formula; space group; theory; result
RuCo₂NiAl₂; P3m1; PBEsol; volume of the unit cell (6 atoms) 69.95 Å³
TaNb2WTe8; P-6m2; r2SCAN+rVV10; volume of the unit cell (Z = 1) 325.2 Å³
K₂DyTmTe₄; P2/m; r2SCAN+rVV10; "volume of the unit cell 275.0 Å³; number of formula units Z 1; volume per atom 34.37 Å³"
InOCl; Pmmn; r2SCAN; volume of the unit cell (Z = 2) 121.9 Å³
orthorhombic SrPbO₃; Pnma; SCAN; "volume of the unit cell 294.4 Å³; number of formula units Z 4"
Mg4GeSe5; I4/m; PBEsol; volume of the unit cell (20 atoms) 412.5 Å³
Sr₂LaNbO₆; P2₁/c; r2SCAN; volume of the unit cell (20 atoms) 301.2 Å³
In5P3As2; Imm2; GFN1-xTB (tight binding); "volume of the unit cell 542.0 Å³; number of formula units Z 2; volume per atom 27.10 Å³"
Ga₆PNAs₄; Pmm2; GFN1-xTB (tight binding); "volume of the unit cell 258.6 Å³; number of atoms in the cell 12"
Cd₃HgTe₄; P4̄3m; LDA; "volume of the unit cell 269.1 Å³; number of formula units Z 1; volume per atom 33.64 Å³"
Hf₂TaN₄; Fd3̄m; r2SCAN; "volume of the unit cell (Z = 8) 711.8 Å³; volume per atom 12.71 Å³"
MgHfNi₄; F4̄3m; optB86b-vdW; "volume of the unit cell 313.0 Å³; number of atoms in the cell 24; volume per atom 13.04 Å³"
Mg₆ZrO₈; Fm3̄m; r2SCAN+D3(BJ); volume of the unit cell (Z = 4) 622.1 Å³
Ag; Fm-3m; LDA; "volume of the unit cell 64.58 Å³; number of atoms in the cell 4"
MgCu4Sn-type MgGdNi₄; -; PBEsol; "volume of the unit cell (24 atoms) 331.3 Å³; volume per atom 13.80 Å³"
KBiHf₂O₆; P4mm; HSE06; "volume of the unit cell 143.0 Å³; number of atoms in the cell 10"
α-Sc; -; revPBE+D3; volume of the unit cell (2 atoms) 46.24 Å³
Zn₂GeSiN₄; P2₁; r2SCANh; "volume of the unit cell 171.7 Å³; number of formula units Z 2"
ordered Ba₀.₅Ca₀.₅Zr₀.₅Ti₀.₅O₃; F4̄3m; MACE-MPA-0 (machine-learned potential); "volume of the unit cell 545.1 Å³; number of atoms in the cell 40"
Hf₈NiGe₃; P422; MACE-MPA-0 (machine-learned potential); "volume of the unit cell (Z = 1) 229.8 Å³; volume per atom 19.15 Å³"
CdHgTe2; Pmm2; HSE06; "volume of the unit cell 424.0 Å³; number of formula units Z 3; volume per atom 35.34 Å³"
MnPd₄Cu; P1̄; PBEsol; volume of the unit cell (Z = 1) 83.43 Å³
SiBr₄; P4̄3m; r2SCAN+rVV10; "volume of the unit cell 172.0 Å³; number of atoms in the cell 5"
Sm₂Te₃; Pnma; r2SCAN; "volume of the unit cell 639.4 Å³; number of atoms in the cell 20; volume per atom 31.97 Å³"
BaSr4O5; C2/m; LDA; volume of the unit cell (20 atoms) 339.7 Å³
Zn₃BeS₄; Pmm2; r2SCAN; volume of the unit cell (Z = 1) 145.4 Å³
Ni₂Bi₃; R3̄c; r2SCAN; volume of the unit cell (hexagonal axes, 30 atoms) 664.8 Å³
Co₂NiPt₂; R3m; EAM (force field); volume of the unit cell (hexagonal axes, Z = 3) 179.5 Å³
CuBiS₂; I4̄2d; PET-MAD-S 1.6+D3(BJ) (machine-learned potential); "volume of the unit cell (Z = 4) 378.1 Å³; volume per atom 23.63 Å³"
Ta₃WCo₂; Fmm2; r2SCAN; volume of the unit cell (Z = 4) 358.5 Å³
GdCu5Al7; Imm2; r2SCAN; "volume of the unit cell (26 atoms) 381.4 Å³; volume per atom 14.67 Å³"
ZrPdAg; I4mm; MACE-MPA-0 (machine-learned potential); "volume of the unit cell 111.2 Å³; number of atoms in the cell 6"